Calculated properties

At the r2SCAN+U level, Mg30NiO32V (P4/mmm) shows a vibrational entropy (50 K) of 6 J/(mol K), a vibrational entropy (100 K) of 90 J/(mol K), a vibrational entropy (200 K) of 467 J/(mol K), a vibrational entropy (298 K) of 870 J/(mol K), a vibrational entropy (600 K) of 1818 J/(mol K) and a vibrational entropy (1000 K) of 2592 J/(mol K). According to r2SCAN+U, CsVOF3 (Pbam) has a vibrational entropy (50 K) of 25.2 J/(mol K), a vibrational entropy (100 K) of 63.0 J/(mol K), a vibrational entropy (200 K) of 126.0 J/(mol K), a vibrational entropy (298 K) of 172.8 J/(mol K), a vibrational entropy (600 K) of 266.4 J/(mol K) and a vibrational entropy (1000 K) of 340.2 J/(mol K). At the r2SCAN+rVV10 level, ClDyH2O2 (P21/m) shows a vibrational entropy (50 K) of 9.0 J/(mol K), a vibrational entropy (100 K) of 30.0 J/(mol K), a vibrational entropy (200 K) of 72.6 J/(mol K), a vibrational entropy (298 K) of 108.6 J/(mol K), a vibrational entropy (600 K) of 187.2 J/(mol K) and a vibrational entropy (1000 K) of 252.0 J/(mol K). At the r2SCAN meta-GGA level, AgBiO6Sr3 (R-3c) shows a vibrational entropy (50 K) of 35 J/(mol K), a vibrational entropy (100 K) of 104 J/(mol K), a vibrational entropy (200 K) of 223 J/(mol K), a vibrational entropy (298 K) of 312 J/(mol K), a vibrational entropy (600 K) of 490 J/(mol K) and a vibrational entropy (1000 K) of 626 J/(mol K).